r²SCAN predicts that Cu3PS4 in Pm has a unit cell volume of 139.5 Å³ and a number of formula units Z of 1. r²SCAN predicts that U$_3$BiN$_4$ in P4/mmm has a unit cell volume (Z = 1) of 136.2 Å³. WC gives Mg$_3$SrBa$_2$O$_6$ in C2 a unit cell volume of 394.0 Å³ and a number of atoms in the cell of 24. r²SCAN+rVV10 predicts that KLiBe2P2 in C2/m has a unit cell volume of 204.1 Å³ and a number of formula units Z of 2. r²SCAN predicts that LiAgS in Cmme has a unit cell volume (12 atoms) of 228.5 Å³ and a volume per atom of 19.04 Å³. GGA-PBE predicts that wurtzite ZnS has a unit cell volume of 80.89 Å³ and a number of atoms in the cell of 4. MACE-MPA-0 (machine-learned potential) predicts that marcasite-type RuP$_2$ has a unit cell volume (6 atoms) of 88.36 Å³. LDA predicts that Pb$_2$Ge$_2$SeS$_2$Te$_3$ in Cm has a unit cell volume of 520.0 Å³ and a number of formula units Z of 2. rigid-ion Morse (force field) predicts that Zn$_3$SiO$_5$ in R3m has a unit cell volume (hexagonal axes) of 933.8 Å³ and a number of formula units Z of 9. HSE predicts that LaPtP in I41md has a unit cell volume (Z = 4) of 252.3 Å³ and a volume per atom of 21.03 Å³. SevenNet-0 (machine-learned potential) gives TaHfZr$_2$C$_2$N$_2$ in C2/m a unit cell volume of 388.2 Å³ and a number of atoms in the cell of 32. LDA gives half-Heusler NiScSb in F$\bar{4}$3m a unit cell volume of 213.3 Å³, a number of atoms in the cell of 12 and a volume per atom of 17.77 Å³. r²SCAN+rVV10 predicts that BaBS$_3$ in P1 has a unit cell volume of 250.4 Å³, a number of formula units Z of 2 and a volume per atom of 25.04 Å³. r²SCAN gives W$_3$TaLiN$_6$ in P6$_3$22 a unit cell volume (Z = 2) of 224.0 Å³ and a volume per atom of 10.18 Å³. SevenNet-0 (machine-learned potential) predicts that Fe$_2$NbSi in Fm$\bar{3}$m has a unit cell volume of 196.9 Å³ and a number of atoms in the cell of 16. PET-OMat-S+D3(BJ) (machine-learned potential) predicts that BiBaNa in P$\bar{6}$2m has a unit cell volume (Z = 3) of 325.0 Å³. PET-OMAD-S+D3(BJ) (machine-learned potential) gives AlIn$_3$P$_4$ in Pmm2 a unit cell volume of 187.0 Å³, a number of atoms in the cell of 8 and a volume per atom of 23.38 Å³. GGA-PBEsol gives NaCl a unit cell volume (Z = 4) of 176.4 Å³. HSE12+SOC gives YLa$_2$Ge in P4/mmm a unit cell volume (Z = 1) of 113.3 Å³. GGA-PBE gives InBe$_2$F$_7$ in C2 a unit cell volume (20 atoms) of 268.6 Å³. rev-vdW-DF2 predicts that PbTiS$_2$Se$_2$ in P3m1 has a unit cell volume (Z = 1) of 139.4 Å³. r²SCAN+rVV10 predicts that Ag$_2$BaSb$_2$ in I4/mmm has a unit cell volume (Z = 2) of 272.3 Å³ and a volume per atom of 27.23 Å³. MACE-MPA-0 (a learned potential that was trained on PBE), at its own relaxed structure and not DFT's gives Au$_2$Sc in I4/mmm a unit cell volume (Z = 2) of 113.0 Å³. LDA predicts that Pb$_2$O$_3$ in P2$_1$/c has a unit cell volume of 297.8 Å³ and a number of formula units Z of 4.